Calculated properties

Task: estimate the Boltzmann equation in r2SCAN result for BaK2O2 (P-3m1).
Answer: mean relative phonon linewidth at room temperature (BTE, r2SCAN) 15.13 %

Task: estimate the Boltzmann equation in r2SCAN result for ScNa3Br6 (P21/c) (temperature: 300).
Answer: mean relative phonon linewidth at room temperature (BTE, r2SCAN) 16.00 %

Task: estimate the Boltzmann equation in r2SCAN result for Sn19Zn4Ba4 (I-43m) (temperature: 300).
Answer: mean relative phonon linewidth at room temperature (BTE, r2SCAN) 1.85 %